- CrSi (P213): r2SCANh unit cell volume (8 atoms) 99.84 Å³
- Sr₂Ta₂O₇ (Cmc2₁, no. 36): r2SCAN meta-GGA cell volume (44 atoms) 616.0 Å³
- CdMg₄Se₄Te (Imm2, no. 44): HSE06 hybrid DFT volume of the conventional unit cell 562.9 Å³, number of atoms in the cell 20
- In (Fm-3m): WC conventional cell volume 104.3 Å³, number of atoms in the cell 4
- CdSb₂ (Pa-3, no. 205): TPSS unit-cell volume (Z = 4) 347.8 Å³, volume per atom 28.98 Å³
- NdTaO₄ (Pnma, no. 62): r2SCAN+rVV10 unit cell volume 322.1 Å³, number of formula units Z 4, volume per atom 13.42 Å³
- K₃NbSe₄ (Pnma, no. 62): r2SCAN+rVV10 unit cell volume 1020 Å³, number of formula units Z 4, volume per atom 31.88 Å³
- VNi₃Se₄ (P-43m, no. 215): optB88-vdW unit-cell volume 160.5 Å³, number of atoms in the cell 8
- HfZrNb₂Se₆Te₂ (Pm, no. 6): rVV10 unit-cell volume 304.7 Å³, number of formula units Z 1, volume per atom 25.39 Å³
- YAgOS (R-3m, no. 166): SevenNet-l3i5 (machine-learned potential) volume of the unit cell (hexagonal axes, Z = 6) 426.4 Å³, volume per atom 17.77 Å³
- Fe2PtCo (I4/mmm): PET-OMat-S (machine-learned potential) cell volume V (Z = 2) 93.21 Å³
- NbGeO₄ (Cmmm, no. 65): r2SCAN meta-GGA volume of the unit cell (12 atoms) 126.3 Å³